With PBEsol, we obtain for SrCu2Al (space group R-3m) a volume of the conventional unit cell (hexagonal axes, Z = 3) of 247.7 Å³.
With SevenNet-l3i5+D3(BJ) (machine-learned potential), we obtain for SnSSe (space group Pm) a conventional cell volume of 293.5 Å³ and a number of atoms in the cell of 12.
Calculations on ordered CuS0.5Se0.5 (space group P-6m2) with AM05 yield a conventional cell volume (4 atoms) of 62.50 Å³ and a volume per atom of 15.63 Å³.
With MACE-MPA-0 (machine-learned potential), we obtain for aluminum ruthenium oxide (AlRuO3) (space group Pm-3m) a cell volume of 59.31 Å³, a number of atoms in the cell of 5 and a volume per atom of 11.86 Å³.
Calculations on Co2Al3 intermetallic (space group I4/mmm) with revTPSS yield a volume of the conventional unit cell of 121.1 Å³, a number of atoms in the cell of 10 and a volume per atom of 12.11 Å³.
Calculations on CsPOS2 (space group Pnna) with r²SCAN+rVV10 yield a cell volume V (20 atoms) of 522.0 Å³.
Calculations on InAlCO (space group P63mc) with r²SCAN yield a volume of the unit cell of 98.55 Å³, a number of formula units Z of 2 and a volume per atom of 12.32 Å³.
With r²SCAN, we obtain for In5AlN4P2 (space group P3m1) a conventional cell volume of 212.1 Å³ and a number of formula units Z of 1.
With PBEsol, we obtain for Mg2Cd3S2Te3 (space group I-4m2) a conventional cell volume of 595.8 Å³ and a number of formula units Z of 2.
With r²SCAN+rVV10, we obtain for zirconium niobium boride (ZrNbB2) (space group Amm2) a unit cell volume (8 atoms) of 99.12 Å³.
With PBEsol, we obtain for BeZn3SeTe3 (space group R3m) a cell volume V (hexagonal axes, Z = 3) of 604.6 Å³.
Calculations on BaPb3 intermetallic (space group Pm-3m) with MACE-MPA-0 (machine-learned potential) yield a conventional cell volume (4 atoms) of 137.6 Å³.
With r²SCAN, we obtain for cobalt iridium sulfide (CoIr2S4) (space group Fd-3m) a cell volume (Z = 8) of 966.6 Å³.
With PBEsol, we obtain for Ba2Hf7Se16 (space group R-3) a unit cell volume (hexagonal axes) of 1906 Å³ and a number of atoms in the cell of 75.
Calculations on LaCeZn2As2O2 (space group P4mm) with r²SCAN yield a cell volume (Z = 1) of 149.8 Å³ and a volume per atom of 18.72 Å³.
Calculations on half-Heusler TiCoSb (space group F-43m) with r²SCAN yield a cell volume (Z = 4) of 200.5 Å³.